{"compound": "Li1 Sb1 Zn1", "space_group": "No. 186", "method": "LDA", "cell volume (6 atoms) [Å³]": 113.7, "volume per atom [Å³]": 18.96}
{"compound": "Be1 Cu12 La1", "space_group": "No. 226", "method": "r2SCAN+rVV10", "unit cell volume (Z = 8) [Å³]": 1457, "volume per atom [Å³]": 13.01}
{"compound": "Se2 Ta1", "space_group": "No. 166", "method": "PBE+D3(BJ)", "unit cell volume (hexagonal axes) [Å³]": 193.3, "number of atoms in the cell": 9, "volume per atom [Å³]": 21.48}
{"compound": "Mo2 O7 Se1 V1 W1", "space_group": "No. 8", "method": "LDA", "cell volume V (Z = 2) [Å³]": 291.1}